- Pd(100) covered by c-BN(110): r²SCAN+rVV10 (remark: this method missed its lab check) high-frequency relative permittivity ε∞ of the film normal to the interface 4.48